Q: What does r2SCAN shifted to the HSE06 gap give for Ca<sub>2</sub>NiH<sub>4</sub> in No. 15?
A: The theoretical absorption threshold measured from the band-gap energy is 0.09 eV, the direct absorption onset at α = 10 μm⁻¹ is 2.55 eV, the direct absorption coefficient at 589 nm is 0.00 per μm and the η<sub>max</sub> of an ideal 0.5 μm thick solar cell (direct transitions only) is 16.9 %.